First-principles data

With r2SCAN meta-GGA, we obtain for Zr5NiSb3 [P63/mcm] a phonon entropy at 50 K of 27.9 J/(mol K), a phonon entropy at 100 K of 105.3 J/(mol K), a phonon entropy at 200 K of 232.2 J/(mol K), a phonon entropy at 298 K of 315.9 J/(mol K), a phonon entropy at 600 K of 468.9 J/(mol K) and a phonon entropy at 1000 K of 582.3 J/(mol K).
Calculations on zinc monoarsenide (ZnAs) [No. 2] with r2SCAN meta-GGA yield a phonon entropy at 50 K of 11.6 J/(mol K), a phonon entropy at 100 K of 29.8 J/(mol K), a phonon entropy at 200 K of 57.6 J/(mol K), a phonon entropy at 298 K of 76.0 J/(mol K), a phonon entropy at 600 K of 109.8 J/(mol K) and a phonon entropy at 1000 K of 135.2 J/(mol K).
With r2SCAN meta-GGA, we obtain for ScFe4Al8 [No. 139] a phonon entropy at 50 K of 9 J/(mol K), a phonon entropy at 100 K of 57 J/(mol K), a phonon entropy at 200 K of 188 J/(mol K), a phonon entropy at 298 K of 294 J/(mol K), a phonon entropy at 600 K of 504 J/(mol K) and a phonon entropy at 1000 K of 667 J/(mol K).
Calculations on Mn6Ni16Si7 G-phase with r2SCAN meta-GGA yield a phonon entropy at 50 K of 35 J/(mol K), a phonon entropy at 100 K of 188 J/(mol K), a phonon entropy at 200 K of 510 J/(mol K), a phonon entropy at 298 K of 754 J/(mol K), a phonon entropy at 600 K of 1230 J/(mol K) and a phonon entropy at 1000 K of 1592 J/(mol K).
Calculations on Ba2(O2)F2 [No. 12] with r2SCAN meta-GGA yield a phonon entropy at 50 K of 21.6 J/(mol K), a phonon entropy at 100 K of 64.8 J/(mol K), a phonon entropy at 200 K of 138.6 J/(mol K), a phonon entropy at 298 K of 190.2 J/(mol K), a phonon entropy at 600 K of 288.0 J/(mol K) and a phonon entropy at 1000 K of 363.0 J/(mol K).
With r2SCAN meta-GGA, we obtain for CsF2 [I4/mmm] a phonon entropy at 50 K of 23.7 J/(mol K), a phonon entropy at 100 K of 56.7 J/(mol K), a phonon entropy at 200 K of 100.2 J/(mol K), a phonon entropy at 298 K of 128.1 J/(mol K), a phonon entropy at 600 K of 178.8 J/(mol K) and a phonon entropy at 1000 K of 216.9 J/(mol K).
Calculations on LaI3 [Cmcm] with r²SCAN+rVV10 yield a phonon entropy at 50 K of 42.0 J/(mol K), a phonon entropy at 100 K of 94.8 J/(mol K), a phonon entropy at 200 K of 158.8 J/(mol K), a phonon entropy at 298 K of 197.6 J/(mol K), a phonon entropy at 600 K of 266.8 J/(mol K) and a phonon entropy at 1000 K of 317.6 J/(mol K). Measurements on it find a standard entropy of 213 J/(mol K) (orthorhombic).
Calculations on SbAsTe3 [No. 62] with r²SCAN+rVV10 yield a phonon entropy at 50 K of 46.0 J/(mol K), a phonon entropy at 100 K of 106.5 J/(mol K), a phonon entropy at 200 K of 184.5 J/(mol K), a phonon entropy at 298 K of 232.5 J/(mol K), a phonon entropy at 600 K of 319.0 J/(mol K) and a phonon entropy at 1000 K of 382.5 J/(mol K).